Computed values

| formula | space group | method | number of 5d electrons per lanthanum atom in filled states | centroid of the occupied La 5d PDOS (EF = 0) [eV] | number of 4f electrons per lanthanum atom in filled states | centroid of the occupied La 4f PDOS (EF = 0) [eV] | number of 3d electrons per nickel atom in filled states | centroid of the occupied Ni 3d PDOS (EF = 0) [eV] |
|---|---|---|---|---|---|---|---|---|
| La3Ni2IrZn3 | P-62m, No. 189 | r2SCAN | 2.6 | -2.28 | 0.2 | -1.57 | 8.9 | -1.78 |